First-principles data

WMoS8 in P1, No. 1 | r2SCAN+D4 | formation energy -0.55 eV/atom
CsKPdH4 in I-4m2, No. 119 | r2SCAN meta-GGA | formation energy -0.33 eV/atom
Sr2Pt4In3Ga in P-4m2, No. 115 | r2SCAN meta-GGA | formation energy -0.80 eV/atom
LaZrP2 in R-3m, No. 166 | r2SCAN meta-GGA | formation energy -1.66 eV/atom
V6InSi in Pm-3, No. 200 | r2SCAN meta-GGA | formation energy -0.18 eV/atom
Al4SnSiSe2 in I-4, No. 82 | PET-OMat-S (machine-learned potential) | formation energy -0.25 eV/atom
TaW5 in P-3m1, No. 164 | r2SCAN meta-GGA | formation energy -0.07 eV/atom
RbY2InS4 in P-6m2, No. 187 | DFT-LDA | formation energy -1.82 eV/atom
Sr4Pd5Zn3 in P-6m2 | r2SCAN meta-GGA | formation energy -0.56 eV/atom
SrAgI5Br in P1, No. 1 | SOGGA | formation energy -0.88 eV/atom
InGa2AlO6 in Pna21, No. 33 | r2SCAN+rVV10 | formation energy -2.35 eV/atom
HfZrPt2Pd4 in P4/mmm, No. 123 | rev-vdW-DF2 | formation energy -0.95 eV/atom
Ca2MgAg4In3 in P-4m2, No. 115 | r2SCAN meta-GGA | formation energy -0.27 eV/atom
BaCdS2 in Pnma, No. 62 | HSE06 hybrid DFT (remark: doubtful: it includes the strain energy of another functional's geometry) | formation energy -1.53 eV/atom
ZnSeO3 in Pnma, No. 62 | r2SCAN meta-GGA | formation energy -1.15 eV/atom; vs measured: ZnSeO3 (β): formation enthalpy = -652.7 kJ/mol (298 K, approximate, derived from dissolution enthalpy, acid solution calorimetry)
CdZn4Se2Te3 in Cm | vdW-DF2 (remark: doubtful: it includes the strain energy of another functional's geometry) | formation energy -0.54 eV/atom